formula; space group; system; theory; formation energy [eV/atom]
(V0.75Nb0.25)2GaC; P6_3/mmc; chemically disordered alloy; r2SCAN meta-GGA; -0.56
lanthanum iridium zinc antimonide (La2Ir4ZnSb3); P-4m2; -; r2SCAN meta-GGA; -0.74
Ga3PAsSb; Cm; -; HSE06 hybrid DFT; -0.35
MgFe2PdO6; R3; -; r2SCAN meta-GGA; -1.55